Computed values

Q: What does r2SCAN give for tetragonal MgPd14In (space group P4/mmm)?
A: The ε1 at 633 nm is -13 and the imaginary part of the dielectric function at 633 nm is 19.